In the lab, PdTe2 (P-3m1) shows a density of 8.29 g/cm³ (CdI2 type, polycrystal). PdTe2 (space group P-3m1) was studied in vdW-DF3-opt2, where its density equals 8.14 g/cm³, its energy above competing phases equals -48 meV/atom and its states at Fermi level equals 0.50 per eV per atom. LaPd2Si3 (space group I4/mmm) was studied in r²SCAN, where its density equals 6.56 g/cm³. PtZnAg2 (space group P4mm) was studied in r²SCAN, where its density equals 12.54 g/cm³, its mean distance to the nearest neighbour equals 2.704 Å, its lattice constant a equals 2.896 Å, its lattice constant c equals 7.522 Å and its mean distance from the Zn site to its 12 nearest neighbours equals 2.750 Å. Within r²SCAN, Sc2Sn (space group P4/nmm) is found to have a density of 4.85 g/cm³, an energy above competing phases of 26 meV/atom, a cohesive energy of 4.42 eV/atom and a states at Fermi level of 0.62 per eV per atom. Within r²SCAN, LaCu2Sn2 (space group P4/nmm) is found to have a density of 7.79 g/cm³, an energy above competing phases of -22 meV/atom, a cohesive energy of 4.15 eV/atom and a states at Fermi level of 0.36 per eV per atom. Within r2SCAN+U, Fe3AlO6 (space group Ia-3) is found to have a density of 4.81 g/cm³ and an energy above competing phases of 48 meV/atom. Within GGA-PBEsol, Fe4In5Ir (space group P4/mmm) is found to have a density of 10.52 g/cm³, a mean distance to the nearest neighbour of 2.719 Å, a lattice constant a of 3.103 Å, a lattice constant c of 16.23 Å and a mean distance from the In site to its first shell of neighbours of 2.889 Å. Within r²SCAN, Ru2ScSi2 (space group I4/mmm) is found to have a density of 6.43 g/cm³, an energy above competing phases of 26 meV/atom, a cohesive energy of 6.04 eV/atom and a states at Fermi level of 0.48 per eV per atom. Within r2SCAN+rVV10, BiMoO3 (space group P21/c) is found to have a density of 7.90 g/cm³, an energy above competing phases of 93 meV/atom, a cohesive energy of 5.11 eV/atom and a states at Fermi level of 0.29 per eV per atom. Within r²SCAN, Ba3As2Sb (space group P-62m) is found to have a density of 4.866 g/cm³, a mean distance to the nearest neighbour of 3.036 Å, a lattice constant a of 8.972 Å, a lattice constant c of 6.693 Å and a mean distance from the Sb site to its first shell of neighbours of 2.829 Å. Within r2SCAN+rVV10, HfN4Si2 (space group P21/c) is found to have a density of 6.27 g/cm³, an energy above competing phases of 76 meV/atom and a cohesive energy of 6.54 eV/atom. Within r2SCAN+rVV10, a-Si0.73Zr0.2Ca0.07OxNy (N/(N+O) = 0.42) (remark: a learned potential made the glass) is found to have a density of 3.307 g/cm³, a Young's modulus of 123.801 GPa, a mean coordination of the cations of 4.476, a mean bond length of 1.871 Å and a formation energy of -2.247 eV/atom. When LiMo3O8Y (P3m1) is measured, the density is 5.72 g/cm³ (powder). LiMo3O8Y (space group P3m1) was studied in r2SCAN+rVV10, where its density equals 5.72 g/cm³, its energy above competing phases equals -23 meV/atom and its cohesive energy equals 6.16 eV/atom. Cr3LaO12Ti4 (space group Im-3) was studied in r2SCAN+U, where its density equals 5.25 g/cm³. Within r²SCAN, Cs5F13TiZr (space group P3m1) is found to have a density of 3.77 g/cm³, an energy above competing phases of 43 meV/atom and a cohesive energy of 4.77 eV/atom. Within r2SCAN+rVV10, a-Al0.83Ti0.17O1.585 (remark: a learned potential made the glass) is found to have a density of 3.376 g/cm³, a Young's modulus of 160.709 GPa, a mean coordination of the cations of 4.827, a mean bond length of 1.839 Å and a formation energy of -3.237 eV/atom.